Crystal	Space group	Case	Functional	Remark	Result
Ba2TbOsO6	Fm-3m, cubic	-	r2SCAN	-	net moment of the non-4f electrons 0.00 μB per formula unit
La2HAsO	I-4m2, tetragonal	-	r2SCAN	-	energy spacing of the two uppermost valence bands 0.00 eV
Tl9GdTe6	I4/m	-	r2SCAN+rVV10 and PBEsol	-	highest LO frequency of the IR-active modes 124 cm⁻¹
Rh4In3Ga	Im-3m, cubic	-	r2SCAN+rVV10	-	bulk modulus B0 187 GPa
α-quartz SiO2	P3221	vacancy of O next to a vacancy of Si	r2SCAN	a lower state of v_O–v_Si(+2) may be missing; v_O–v_Si(+2) may not be converged	pair binding energy for V_O[2+] + V_Si[0] -> (V_O–V_Si)[2+] (isolated defects minus complex) 3.62 eV
MgPaPuO6	P-31c, trigonal	-	r2SCAN+U	-	Vzz(Mg) 0.21 ×10²¹ V/m²; (Vxx − Vyy)/Vzz at the Mg site 0.00; magnitude of CQ(Mg) 1.00 MHz; position of the highest-frequency peak in the magnesium NQR spectrum 0.300 MHz; Vzz(O) -3.13 ×10²¹ V/m²; (Vxx − Vyy)/Vzz at the O site 0.95
m-zirconia	-	F–F complex (F_i–F_i)	PBE0	the host may rearrange around F_i–F_i(0); the host may rearrange around F_i(0); F_i can rearrange into a lower defect	pair binding energy for F_i[0] + F_i[0] -> (F_i–F_i)[0] (isolated defects minus complex) 1.72 eV
BaTlBi	P3m1, trigonal	-	r2SCAN+rVV10	-	heat of formation -0.76 eV atom⁻¹
CsNa2Bi	Fm-3m, cubic	-	LDA	-	calculated minimum direct energy gap 0.228 eV
Mg5Pd4Al	P4/mmm	-	r2SCAN	-	average volume per atom 16.3 Å³/atom
ScZr3N	Pm-3m, cubic	-	r2SCAN	-	real part of the dielectric function at 633 nm 3.5; imaginary part of the dielectric constant at a wavelength of 633 nm 15
Sr6Zn2N	P2_1/c, monoclinic	-	r2SCAN	-	heat of formation -0.30 eV atom⁻¹
YAg3Se3	R-3, rhombohedral	-	HSE06 with spin–orbit coupling	-	intrinsic S at T = 900 K (DOS scattering model) -831 μV/K
amorphous aluminum barium silicon oxynitride (Ba/(Al+Ba+Si) = 0.2, Si/(Al+Ba+Si) = 0.18, N/(N+O) = 0.34)	-	-	r2SCAN+rVV10	a learned potential made the glass; this method failed its lab check; its conductivities tend to be low	AF thermal conductivity at 100 K 0.368 W m⁻¹ K⁻¹; AF thermal conductivity at 150 K 0.556 W m⁻¹ K⁻¹; AF thermal conductivity at 200 K 0.694 W m⁻¹ K⁻¹; AF thermal conductivity at 250 K 0.794 W m⁻¹ K⁻¹; AF thermal conductivity at 400 K 0.963 W m⁻¹ K⁻¹; AF thermal conductivity at 500 K 1.02 W m⁻¹ K⁻¹
CaYPt	P-62m, hexagonal	-	r2SCAN	-	net spin moment with SOC 0.15 μB per formula unit
CuPd2O4	Fd-3m	-	r2SCAN+U	-	reflectance dip wavelength 460 nm; minimum reflectance of the dip 35 %
Ag2VO2(AsO4)	P-1	Si on As's site, in the growth that favours it most	r2SCAN with HSE06 band edges	-	formation energy at the VBM for charge state +1 2.61 eV; formation energy at the VBM for charge state 0 1.68 eV; formation energy at the VBM for charge state -1 2.61 eV
ScIrZn2	I4/mmm, tetragonal	-	r2SCAN	-	shear modulus 54.7 GPa; Young's modulus E 146 GPa; ν 0.33; ρ 10.1 g cm⁻³; inverse volume compressibility 145 GPa; AU 1.4
Cu2Zn3NiV4O16	C2/m, monoclinic	transition: Curie	HSE06 fit to orders	-	Curie-Weiss temperature from HSE06 energy mapping -9 K
Zr2(PO4)3	R-3c, rhombohedral	-	r2SCAN	-	shortest P–O distance 1.53 Å; shortest Zr–O distance 2.06 Å
TaCrCo	Imma, orthorhombic	-	r2SCAN	-	heat of formation -0.02 eV atom⁻¹
MgZnNiMnTi4O12	P1, triclinic	-	r2SCAN+U shifted to the HSE06 gap	-	refractive index n (λ → ∞) 2.20; high-frequency dielectric constant 4.84; n(589 nm) 2.28; long-wavelength Δn 0.136; birefringence at a wavelength of 589 nm 0.152; Abbe number Vd 19
lead tetrachloride	C2/c, monoclinic	-	r2SCAN+rVV10	-	energy spacing of the two uppermost valence bands 0.00 eV
weberite-type Gd3NbO7	Cmcm, orthorhombic	-	r2SCAN	the magnetic order is undecided	net magnetic moment μ 0.00 μB per atom
Cu2ZnSiSe2.5S1.5	Pmn2_1, orthorhombic	statistically disordered mixed crystal	HSE06	-	calculated E_gap 1.98 eV
W2TiS5Te	Cm, monoclinic	-	HSE06+D3	-	shortest Te–X distance (X in the first shell) 2.713 Å; distance from tellurium to the furthest atom in its first coordination sphere 2.786 Å
Nb3Te4	P6_3/m, hexagonal	-	r2SCAN	-	Tc (μ* = 0.10) 5.2 K; Tc (μ* = 0.16) 2.9 K
Pu(OH)2Cl	P2_1/m, monoclinic	-	HSE06	-	calculated E_gap 3.29 eV
C9H12N2O	P2_1, monoclinic	-	r2SCAN+rVV10	-	per-atom electron population of the occupied C(2p) states 2.8; DOS-weighted average of E − E_VBM over occupied C 2p states -5.28 eV; per-atom electron population of the occupied H(1s) states 0.6; DOS-weighted average of E − E_VBM over occupied H 1s states -6.04 eV; per-atom electron population of the occupied O(2p) states 4.7; DOS-weighted average of E − E_VBM over occupied O 2p states -3.48 eV
barium orthovanadate	R-3m, rhombohedral	(0001) in-plane biaxial strain of +2%	G0W0+BSE	-	lowest direct exciton binding energy 1.983 eV; energy of the first bright exciton 4.480 eV; refractive index n at 589 nm with electron-hole interaction 1.920
Tl4AtCl3	Cmmm	-	r2SCAN+rVV10	-	energy above the ground-state hull 56 meV per atom; ρ 6.70 g cm⁻³; SOC-corrected formation energy -0.901 eV atom⁻¹
As4Se4Br3Cl	Cm, monoclinic	-	rVV10	-	wavenumber of the lowest-lying optical phonon at the Brillouin zone centre (negative if imaginary) 24.56 cm⁻¹